BiAtO<sub>2</sub> in #166
functional: r²SCAN
unit-cell volume (hexagonal axes): 256.0 Å³
number of atoms in the cell: 12